Calculated properties

Formula; Space group; Theory; Energy above the ground-state hull [meV/atom]; Cohesive energy per atom [eV atom⁻¹]; Density of states at the Fermi level [per eV per atom]; Unenhanced Sommerfeld coefficient γ [mJ/(mol K²)]; D_calc [g cm⁻³]; Formation energy per atom including spin-orbit coupling [eV atom⁻¹]
Sr2IrZn2; C2/m; DFT-r2SCAN; 6; 3.06; 0.44; 5.15; 6.49; -0.317